Simulation summary

r²SCAN run on FeB-type YPt in Pnma, (100) surface, ending in Y over Pt finished: outer atoms move out from slab middle (Y) = -0.19 Å
r2SCAN+U run on NiTa2O6 in P321 finished: effective density of valence states at 300 K = 5.8e+19 per cm³, distance to the next valence band of its spin = 0.11 eV, distance to the valence top of the other spin = 0.22 eV
r²SCAN run on CaAu4Zn6 in P-6m2 finished: formation energy = -0.4 eV per atom
HSE06 run on Mg2ZnWO6 in R3 finished: calculated band gap = 4.6 eV
WC run on TiPdAl in P63/mmc, +2% biaxial strain in the (0001) plane, other dimensions held finished: density of states within about 0.2 eV of the Fermi level = 0.741 states/eV per atom
r²SCAN run on Hf5 N2 in C2/c, (510) facet (remark: on (510), O next to Hf, H to N) finished: energy of H2O's fragments side by side in r2SCAN = -2.19 eV
r²SCAN run on As3 Ca2 Pt7 Sc1 in I-4m2 finished: interband ε2 (3 eV) = 12, interband ε2 (5 eV) = 7.9
r²SCAN run on Br1 F2 Na1 Pb1 in P4mm finished: mean electron effective mass = 0.52 electron masses
r²SCAN run on SrLaNi8B2 in P6/mmm, interstitial N finished: binding energy of one added N atom = 0.17 eV, volume that one added N atom takes up = 8.5 Å³, change of the cell's net moment with one N atom added = 0.00 μB
AM05+U run on SrSiO3 in P-1, Cr substituting for Si (site 3 of 3), 1 in 6 finished: net spin moment of the cell = 2 μB, largest spin moment on one atom = 1.937 μB
HSEsol run on Ag5 Sc6 Sn1, film with its surfaces parallel to the (001) planes, ~7 Å thick ({110} of the parent cubic lattice) finished: calculated band gap = 0.0 eV
r2SCAN shifted to the HSE06 gap+SOC run on TlPbGaS3 in Cmcm finished: calculated onset above band gap = 0.23 eV, onset of direct absorption at 10 per μm = 2.33 eV, direct absorption at 589 nm = 7.5 per μm, efficiency of an ideal solar cell 0.5 μm thick by direct absorption = 24.8 %